{"formula": "Cs3GaGe2O7", "sg": "C2/c", "xc": "r²SCAN", "E_above_hull [meV/atom]": 0.0, "cohesive energy [eV/atom]": 4.50, "ρ_calc [g/cc]": 4.65}
{"formula": "CaPbZnCl6", "sg": "P-31c", "xc": "r2SCAN+rVV10", "E_above_hull [meV/atom]": 49, "cohesive energy [eV/atom]": 3.50, "ρ_calc [g/cc]": 3.69, "SOC-corrected formation energy [eV/atom]": -1.813}
{"formula": "Ba3GaSb3", "sg": "Cmce", "expt.": "Ba3GaSb3 (orthorhombic, Pnma): density 5.28 g/cm³ (calculated from X-ray cell)", "xc": "r2SCAN+rVV10", "E_above_hull [meV/atom]": 0.0, "cohesive energy [eV/atom]": 3.71, "ρ_calc [g/cc]": 5.25, "SOC-corrected formation energy [eV/atom]": -1.124}
{"formula": "SrHfF6", "sg": "P21/c", "xc": "r²SCAN", "E_above_hull [meV/atom]": 15, "cohesive energy [eV/atom]": 5.85, "ρ_calc [g/cc]": 4.93, "SOC-corrected formation energy [eV/atom]": -4.166}
{"formula": "ErYCl3", "sg": "C2/m", "xc": "r2SCAN+rVV10", "remark": "4f levels left out", "E_above_hull [meV/atom]": 2, "ρ_calc [g/cc]": 4.81}
{"formula": "NiAu2GeO4", "sg": "P2/m", "xc": "r2SCAN+U", "E_above_hull [meV/atom]": 22, "ρ_calc [g/cc]": 10.26, "SOC-corrected formation energy [eV/atom]": -1.076}
{"formula": "Gd3Au3Sb4", "sg": "I-43d", "xc": "r2SCAN+rVV10", "E_above_hull [meV/atom]": 0.0, "cohesive energy [eV/atom]": 4.48, "ρ_calc [g/cc]": 10.59, "SOC-corrected formation energy [eV/atom]": -0.950}
{"formula": "La2CuO4", "sg": "Cmce", "expt.": "density 7.03 g/cm³ (single crystal, annealed in N2)", "xc": "r²SCAN", "E_above_hull [meV/atom]": 25, "cohesive energy [eV/atom]": 6.15, "ρ_calc [g/cc]": 7.05}
{"formula": "LiFeBr4", "sg": "I-4", "xc": "r2SCAN+U+rVV10", "E_above_hull [meV/atom]": 32, "ρ_calc [g/cc]": 3.58}
{"formula": "La7VO7Se5", "sg": "Cmcm", "xc": "r²SCAN", "E_above_hull [meV/atom]": 0.0, "cohesive energy [eV/atom]": 6.35, "ρ_calc [g/cc]": 6.08}
{"formula": "AgCd2InS4", "sg": "I-42m", "xc": "r2SCAN+rVV10", "E_above_hull [meV/atom]": 5, "cohesive energy [eV/atom]": 3.27, "ρ_calc [g/cc]": 4.85}
{"formula": "LaHfSbO6", "sg": "P312", "xc": "r²SCAN", "E_above_hull [meV/atom]": 37, "cohesive energy [eV/atom]": 6.27, "ρ_calc [g/cc]": 6.84, "SOC-corrected formation energy [eV/atom]": -2.945}
{"formula": "Cu2SnI4", "sg": "C2/m", "xc": "r2SCAN+rVV10", "E_above_hull [meV/atom]": 59, "cohesive energy [eV/atom]": 2.78, "ρ_calc [g/cc]": 5.34, "SOC-corrected formation energy [eV/atom]": -0.259}
{"formula": "Cu2Ta4O11", "sg": "C2/c", "xc": "r²SCAN", "E_above_hull [meV/atom]": 34, "cohesive energy [eV/atom]": 6.77, "ρ_calc [g/cc]": 8.18, "SOC-corrected formation energy [eV/atom]": -2.597}
{"formula": "Ca2MgSb2", "sg": "P2_1/c", "xc": "r2SCAN+rVV10", "E_above_hull [meV/atom]": 27, "cohesive energy [eV/atom]": 3.40, "ρ_calc [g/cc]": 3.88, "SOC-corrected formation energy [eV/atom]": -1.037}
{"formula": "RaThP2", "sg": "R-3m", "xc": "r2SCAN+rVV10", "E_above_hull [meV/atom]": 0.0, "cohesive energy [eV/atom]": 5.26, "ρ_calc [g/cc]": 6.98, "SOC-corrected formation energy [eV/atom]": -1.480}
{"formula": "LaNdCl6", "sg": "P-6", "xc": "r2SCAN+rVV10", "remark": "4f levels left out", "E_above_hull [meV/atom]": 2, "ρ_calc [g/cc]": 4.00}
{"formula": "RbK2ZnH5", "sg": "I4/mcm", "xc": "r²SCAN", "E_above_hull [meV/atom]": 0.0, "cohesive energy [eV/atom]": 2.05, "ρ_calc [g/cc]": 2.41}
{"formula": "Sr5V3O13", "sg": "P6_3/m", "xc": "r²SCAN", "E_above_hull [meV/atom]": 20, "cohesive energy [eV/atom]": 5.89, "ρ_calc [g/cc]": 4.07}
{"formula": "Ba2SnTe4", "sg": "P2_1/m", "xc": "r2SCAN+rVV10", "E_above_hull [meV/atom]": 37, "cohesive energy [eV/atom]": 3.84, "ρ_calc [g/cc]": 5.43, "SOC-corrected formation energy [eV/atom]": -1.275}
{"formula": "CrMoSe2S2", "sg": "P-6m2", "xc": "r2SCAN+rVV10", "E_above_hull [meV/atom]": 89, "cohesive energy [eV/atom]": 4.31, "ρ_calc [g/cc]": 5.39}
{"formula": "K6O(PO4)Cl", "sg": "F-43m", "xc": "r²SCAN", "E_above_hull [meV/atom]": 66, "cohesive energy [eV/atom]": 3.87, "ρ_calc [g/cc]": 2.19}
{"formula": "C15H16N2O3", "sg": "P-1", "xc": "r2SCAN+rVV10", "E_above_hull [meV/atom]": 193, "cohesive energy [eV/atom]": 4.95, "ρ_calc [g/cc]": 1.41}
{"formula": "Rb3NdBi2S6", "sg": "C2/m", "xc": "r2SCAN+rVV10", "remark": "4f levels left out", "E_above_hull [meV/atom]": 0.0, "ρ_calc [g/cc]": 4.89}